Simulation summary

## TaMnB4 (P6/mmm)
r²SCAN results
unit cell volume: 51.36 Å³
number of atoms in the cell: 6

## MnFe6Ge (P-6m2)
r²SCAN results
unit cell volume: 97.20 Å³
number of atoms in the cell: 8

## PbRuO2S (P4/mmm)
GGA-PBEsol results
unit cell volume: 74.61 Å³
number of formula units Z: 1

## HfPdAg (I4mm)
r²SCAN results
unit cell volume: 105.4 Å³
number of atoms in the cell: 6

## KTl3Br4 (Pm-3m)
PET-OMAD-S (machine-learned potential) results
unit cell volume (8 atoms): 281.1 Å³

## Y3PtAl3Ge2 (P-62m)
MACE-MPA-0 (machine-learned potential) results
unit cell volume (Z = 1): 182.2 Å³

## MnN (manganese mononitride) (P-62m)
SevenNet-0 (machine-learned potential) results
unit cell volume: 56.10 Å³
number of formula units Z: 3

## Pd2In3 (P-3m1)
vdW-DF-cx results
unit cell volume: 98.60 Å³
number of atoms in the cell: 5

## LiSbTeO6 (R3)
r²SCAN results
unit cell volume (hexagonal axes, Z = 3): 296.5 Å³

## Pb3HgSTe3 (Pm)
LDA results
unit cell volume: 280.0 Å³
number of atoms in the cell: 8

## Li3CuCl4 (I-42m)
r²SCAN results
unit cell volume: 320.6 Å³
number of atoms in the cell: 16

## TaMoAs2 (P-6m2)
r²SCAN results
unit cell volume: 66.96 Å³
number of atoms in the cell: 4
volume per atom: 16.74 Å³